Calculated properties

LDA gives Ba3TiO5 [P-43m] a CBM effective mass of 0.43 m_e.
r²SCAN+rVV10 predicts that Cs2PbZn2Te4 [C2/m] has a CBM effective mass of 0.35 m_e.
GGA-PBEsol gives Li2GeSSe2 [Cmc2_1] a CBM effective mass of 0.59 m_e.
r²SCAN gives GeC [P3m1] (remark: doubtful: the cell isn't fully relaxed) a CBM effective mass of 0.45 m_e.
WC predicts that Al2CS [I-42d] has a CBM effective mass of 0.32 m_e.
r²SCAN gives MgAl2SeS2Te [P1] a CBM effective mass of 0.38 m_e.
r²SCAN+D3(BJ) predicts that LiO2I [Cmcm] has a CBM effective mass of 0.60 m_e.
r²SCAN+rVV10, without spin-orbit coupling, over all directions gives orthorhombic inverse perovskite Sr3SiO a CBM effective mass of 0.24 m_e.
r²SCAN+rVV10 predicts that BaAg2GeTeS3 [P1] has a CBM effective mass of 0.53 m_e.
r²SCAN+rVV10 predicts that UO2Cl [Cmcm] has a CBM effective mass of 17.00 m_e.
r²SCAN gives Na3Tl2AcO6 [C2/m] a CBM effective mass of 0.31 m_e.
r²SCAN predicts that Na2B2Se7 [C2/c] has a CBM effective mass of 0.62 m_e.